Simulation summary

compound, space group, method, result
monoclinic Fe4Co6AlGa, C2/m, PBEsol, unit-cell volume 266.9 Å³; number of formula units Z 2; volume per atom 11.12 Å³
orthorhombic SrBe4O5, Pmn21, r2SCAN, unit-cell volume (Z = 2) 216.2 Å³
triclinic strontium magnesium tungstate, P-1, PET-OMAD-S (machine-learned potential), unit-cell volume 122.8 Å³; number of atoms in the cell 10; volume per atom 12.28 Å³
Mg2HgSe3, Cmc21, r2SCAN, unit-cell volume 655.4 Å³; number of formula units Z 4
monoclinic Cs2AuIn3Te6, C2/c, r2SCAN+rVV10, unit-cell volume (Z = 8) 3787 Å³
monoclinic Y4Al2C5, P2/m, r2SCAN, unit-cell volume (Z = 2) 338.8 Å³
Hg8Cd7SnO16, C2/m, HSE06, unit-cell volume 1054 Å³; number of formula units Z 2; volume per atom 16.47 Å³
monoclinic Cu2In2Se3S, C2, r2SCAN, unit-cell volume (16 atoms) 378.4 Å³
Nb4Pt, Fmmm, PBEsol, unit-cell volume (20 atoms) 338.6 Å³
K3Mg4H12, Im-3m, r2SCAN, unit-cell volume (38 atoms) 495.9 Å³; volume per atom 13.05 Å³
rhombohedral Ba4AsO2, R-3m, rev-vdW-DF2, unit-cell volume (hexagonal axes) 673.7 Å³; number of atoms in the cell 21; volume per atom 32.08 Å³
trigonal Mo3MnAl2C2, P3m1, PET-OMat-S (machine-learned potential), unit-cell volume 102.4 Å³; number of formula units Z 1
NaZr2TaC2O2, R-3m, r2SCAN, "unit-cell volume (hexagonal axes, Z = 3) 291.8 Å³"
hexagonal YbCdGe, P-62m, r2SCAN, unit-cell volume (9 atoms) 200.2 Å³; volume per atom 22.25 Å³
hexagonal RbCdI3, P63mc, LDA, unit-cell volume (Z = 2) 389.3 Å³; volume per atom 38.93 Å³
CsNaBa2Hg2Te2Se2F2, Cm, r2SCAN+rVV10, unit-cell volume 1429 Å³; number of formula units Z 4
triclinic Bi3SbP4S4, P1, rVV10, unit-cell volume (Z = 1) 327.0 Å³
rhombohedral Mg2CdHg4S7, R3m, r2SCAN, unit-cell volume (hexagonal axes) 1048 Å³; number of formula units Z 3
zinc-blende GaAs, F-43m, PBE, unit-cell volume 192.0 Å³; number of atoms in the cell 8
triclinic C16H12HgN6O4, P-1, r2SCAN+rVV10, unit-cell volume (Z = 2) 810.4 Å³
Ra4ZrO6, R-3c, r2SCAN, unit-cell volume (hexagonal axes) 1314 Å³; number of atoms in the cell 66
monoclinic BTe, C2/m, HSE06, unit-cell volume 564.0 Å³; number of formula units Z 12
rock-salt SnAs, Fm-3m, AM05, unit-cell volume (8 atoms) 186.5 Å³
Ta2TiC3, C2/m, PET-OMat-S (machine-learned potential), unit-cell volume 262.2 Å³; number of formula units Z 4
La2ScAlO6, P4/mmm, MACE-MPA-0 (machine-learned potential), unit-cell volume (10 atoms) 122.9 Å³
orthorhombic VWRhAu, Pmmm, MACE-MPA-0 (machine-learned potential), unit-cell volume 60.79 Å³; number of formula units Z 1
TiNbRu4, F-43m, PBEsol, unit-cell volume 359.7 Å³; number of formula units Z 4
VRuAs, F-43m, PET-MAD-S 1.6 (machine-learned potential), unit-cell volume 191.3 Å³; number of formula units Z 4
FeIn2SiSe6, P1, r2SCAN+rVV10, unit-cell volume (20 atoms) 522.2 Å³
Cu6AuSn, P-6m2, PBEsol, unit-cell volume (8 atoms) 106.0 Å³
orthorhombic lithium orthothiogermanate, Pnma, r2SCAN, unit-cell volume (36 atoms) 671.8 Å³
orthorhombic NbWNi2Rh2, Imm2, HSEsol, unit-cell volume (12 atoms) 159.1 Å³